DFT results

Compound & Symmetry & Case & Theory & Calculated band gap [eV] & experiment \\
\hline
ZnCaSrN$_2$ & Cmcm & - & HSE06@PBE & 1.82 & - \\
hexagonal ZnS & - & [0001] axis strained uniaxially by -1% & HSE06@PBE & 3.53 & unstrained ZnS (2H, P63mc): band gap 3.91 eV (2 K, gap at Gamma) \\
Y2Fe & I4/mcm & - & PBE & 0.00 & - \\
HfWN & P3m1 & on the lattice of HfWC & PBE & 0.00 & - \\